Crystal  Space group  Method  Volume-normalized absorption cross section of a small nanosphere in water (400–700 nm) [μm²/μm³]  Volume-normalized absorption cross section of a small nanosphere in water (700–1350 nm) [μm²/μm³]
VB3  No. 166  DFT-r2SCAN  15  5.1
Ta8Nb3  No. 12  DFT-r2SCAN  17  3.8
SrIr2Ga2  No. 70  DFT-r2SCAN  15  6.5
ScRhCu2  No. 139  DFT-r2SCAN  9.7  5.8